Simulation summary

Formula	Symmetry	Case	Theory	Remark	Result
Zr2S	Pnnm	(010) surface, ending in S (out of ZrS) over half a plane of Zr, Zr (out of ZrS), S, Zr, Zr2S, Zr, Zr, Zr2S, Zr, S, ZrS, 2 Zr, ZrS and S	r²SCAN	-	vacuum work function 3.53 eV
ZrFe₂P₂	I4/mmm	-	r²SCAN	-	product of resistivity and electron mean free path along the least favourable axis 18.2 ×10⁻¹⁶ Ω m²
RbPb₂NpCl₈	P2/m	Np-237 Mossbauer data	r²SCAN	-	Np IS vs. NpAl₂ 30 mm/s
InGaNAs	R3m	-	r2SCAN+D4	-	average volume per atom 18.9 Å³/atom
RbNa₂SnF₈	P2/m	-	r²SCAN	-	average volume per atom 16.2 Å³/atom
rhombohedral NiS (022̄1) deposited on orthorhombic YGe (111)	-	-	r2SCAN+rVV10	-	ideal work of separation 2.35 J/m^2; shortest film–substrate distance 2.44 Å; ΔΦ (NiS relative to YGe) 1.63 eV
orthorhombic Bi2Se3	Pnma	Bi vacancy, site 4c at 0.01 0.25 0.17	r2SCAN+rVV10 with HSE06 band edges	-	zero-phonon line for hole capture in charge state +2 0.81 eV; crossing-point barrier for nonradiative multiphonon hole capture by the center in charge state +2 0.02 eV
ordered Ta₀.₅Nb₀.₅Cr₂	F4̄3m	-	GGA-PBEsol	-	lowest zone-centre optic mode frequency (negative when imaginary) 162.7 1/cm
MgCdZn₂Te₄	I4̄	temperature: 300	Boltzmann equation in r2SCAN	-	mean κ_lat at T = 300 K obtained by solving the phonon Boltzmann equation with r2SCAN force constants 7.10 W/m·K; minimum over directions of the lattice thermal conductivity κl at 300 K from r2SCAN Boltzmann transport 6.86 W/m·K; anisotropy factor κ_lat(max)/κ_lat(min) at T = 300 K from the BTE with the r2SCAN meta-GGA 1.05; average phonon broadening relative to mode frequency at 300 K from the BTE with the r2SCAN functional 1.10 %; wave-like tunneling fraction of the lattice thermal conductivity at 300 K from the Boltzmann transport equation with r2SCAN 1.00 %
Sc₂ZrAu₄Zn₂	Amm2	-	r²SCAN	-	spectral width of the indefinite-permittivity range 0.00 eV; average interband dielectric loss factor ε″ over the 800–2500 nm band 34
AcHgO₆I	P312	neutral Cu interstitial defect (Cuᵢ), relative to the pure elements, supercell of 27 atoms	SevenNet-0 (machine-learned potential)	-	formation enthalpy 1.69 eV
Cd₂PbS₂Te	P3m1	-	r²SCAN	without LO-TO splitting	top zone-centre optical mode 279 1/cm
Ca₂SiS₄	Fddd	Ca-site Ag (Ag_Ca), 1 out of 8	MS0	doubtful: it includes the strain energy of another functional's geometry	substitution energy 5.43 eV
MgZnSi₂P₄	I4̄	-	DD-r2SCANH+SOC	-	calculated direct gap Eg,dir 2.159 eV
NaSrZnF₆	P312	-	r²SCAN	-	zinc site moment 0.28 Bohr magnetons; fluorine site moment 0.12 Bohr magnetons
magnesite (MgCO3)	R-3c	interstitial Li	r2SCAN with HSE06 band edges	further charges may be stable	zero-phonon line for hole capture in charge state 0 4.98 eV; dFC (hole capture, initial charge state 0) 2.14 eV; mean energy of the phonons coupled to hole capture by a centre of charge 0 99 meV; lower bound on the HR factor for hole capture at charge 0 21.6; crossing-point barrier for nonradiative multiphonon hole capture by the center in charge state 0 0.94 eV; peak emission energy Eem for hole capture at charge 0 (if radiative) 2.84 eV